Computed values

Task: estimate the r²SCAN result for Pb(N3)Cl (space group P2_1/m, no. 11).
Answer: elastic constant C46 3.0 GPa

Task: estimate the r²SCAN+rVV10 result for cadmium thallium antimonide (CdTlSb) (space group Pnma, no. 62).
Answer: elastic constant C11 42.6 GPa, elastic constant C12 34.3 GPa, elastic constant C13 43.4 GPa, elastic constant C22 64.5 GPa, elastic constant C23 37.2 GPa and elastic constant C33 57.8 GPa

Q: What does r²SCAN give for intermetallic Y2Pt2Zn (space group Immm, no. 71)?
A: The elastic constant C44 is 23.4 GPa, the elastic constant C55 is 31.0 GPa and the elastic constant C66 is 53.9 GPa.

Q: What does r²SCAN give for Ca2MgPt3Ge4 (space group P-4m2)?
A: The elastic constant C11 is 132 GPa, the elastic constant C12 is 68.5 GPa, the elastic constant C13 is 94.0 GPa, the elastic constant C33 is 146 GPa, the elastic constant C44 is 37.7 GPa and the elastic constant C66 is 24.9 GPa.

Q: What does r²SCAN give for Rh2SiSb (space group P2_1/m, no. 11)?
A: The elastic constant C46 is -8.4 GPa.

Q: What does r²SCAN give for zirconium nitride (Zr3N2) (space group R-3c, no. 167)?
A: The elastic constant C11 is 369 GPa, the elastic constant C12 is 130 GPa, the elastic constant C13 is 121 GPa, the elastic constant C33 is 379 GPa, the elastic constant C44 is 121 GPa and the elastic constant C14 is -1.4 GPa.

Task: estimate the r²SCAN result for lanthanum yttrium copper sulfide (La2YCuS5) (space group Pnma, no. 62).
Answer: elastic constant C11 122 GPa, elastic constant C12 52.1 GPa, elastic constant C13 54.6 GPa, elastic constant C22 163 GPa, elastic constant C23 57.3 GPa and elastic constant C33 125 GPa

Task: estimate the r²SCAN result for intermetallic Y3MgIr2 (space group P4/mmm, no. 123).
Answer: elastic constant C11 117 GPa, elastic constant C12 93.4 GPa, elastic constant C13 57.2 GPa, elastic constant C33 72.8 GPa, elastic constant C44 46.4 GPa and elastic constant C66 38.0 GPa

Task: estimate the r²SCAN result for strontium rhodium arsenide (SrRh5As2) (space group Immm, no. 71).
Answer: elastic constant C44 37.2 GPa, elastic constant C55 105 GPa and elastic constant C66 73.1 GPa

Q: What does r²SCAN+rVV10 give for C22H15Cl2O6P (space group P1, no. 1)?
A: The elastic constant C45 is -1.2 GPa, the elastic constant C46 is 0.4 GPa and the elastic constant C56 is -2.5 GPa.

Q: What does r²SCAN give for BaCu2P2S6 (space group P-1, no. 2)?
A: The elastic constant C11 is 58.3 GPa, the elastic constant C12 is 19.3 GPa, the elastic constant C13 is 17.5 GPa, the elastic constant C22 is 74.1 GPa, the elastic constant C23 is 38.3 GPa and the elastic constant C33 is 68.3 GPa.

Q: What does r²SCAN give for Pr2Co2SiC (space group Immm, no. 71)?
A: The elastic constant C11 is 200 GPa, the elastic constant C12 is 102 GPa, the elastic constant C13 is 75.8 GPa, the elastic constant C22 is 214 GPa, the elastic constant C23 is 20.6 GPa and the elastic constant C33 is 159 GPa.